MnTiCl4 (No. 74) by r2SCAN+U => V/N 24.1 Å3/atom
Ag2HgSnS4 (No. 121) by r2SCAN => calculated density 5.57 g/cc, cohesive energy (E_coh) 2.96 eV atom⁻¹; vs experiment: Ag2HgSnS4 (orthorhombic): density = 5.774 g/cm³ (calculated from lattice parameters, X-ray)
gray As (No. 166), two-dimensional crystal, 3-layer-thick film by PBE+D3(BJ) => cleaving energy 0.83 J/m²
ScHfN2 (No. 141) by r2SCAN => second-largest principal plasma energy ħω_p as a fraction of the largest 1